{"compound": "Ta4Au", "space_group": "No. 69", "method": "PET-OMAD-S (machine-learned potential)", "cell volume (20 atoms) [Å³]": 348.6}
{"compound": "SnGe", "space_group": "No. 186", "method": "SCAN", "cell volume [Å³]": 115.1, "number of formula units Z": 2}
{"compound": "GaCrO3", "space_group": "No. 11", "method": "r²SCAN+U", "unit cell volume [Å³]": 222.6, "number of formula units Z": 4, "volume per atom [Å³]": 11.13}
{"compound": "KFeO2 (potassium ferrite)", "space_group": "No. 5", "method": "r²SCAN+U", "cell volume V [Å³]": 428.6, "number of atoms in the cell": 24, "volume per atom [Å³]": 17.86}
{"compound": "HfMoB2", "space_group": "No. 38", "method": "PET-OMAD-S (machine-learned potential)", "unit cell volume (Z = 2) [Å³]": 90.03}
{"compound": "FeCo4Al3", "space_group": "P4/mmm", "method": "r2SCAN", "unit-cell volume [Å³]": 91.12, "number of atoms in the cell": 8, "volume per atom [Å³]": 11.39}
{"compound": "Zn3STe2", "space_group": "No. 119", "method": "Stillinger-Weber (force field)", "conventional cell volume (Z = 2) [Å³]": 305.9}
{"compound": "CoAl3O6", "space_group": "No. 146", "method": "r2SCAN", "volume of the unit cell (hexagonal axes, 30 atoms) [Å³]": 255.3}
{"compound": "InVO3", "space_group": "Pcca", "method": "r²SCAN+U", "unit cell volume [Å³]": 940.0, "number of formula units Z": 16}
{"compound": "ScRuGe", "space_group": "No. 189", "method": "r²SCAN+rVV10", "conventional cell volume [Å³]": 144.8, "number of formula units Z": 3, "volume per atom [Å³]": 16.08}
{"compound": "LaVO3 (lanthanum vanadite)", "space_group": "No. 221", "method": "AM05", "unit cell volume (5 atoms) [Å³]": 56.86}
{"compound": "Ga3As2Sb", "space_group": "No. 156", "method": "r2SCAN", "cell volume V [Å³]": 148.9, "number of formula units Z": 1}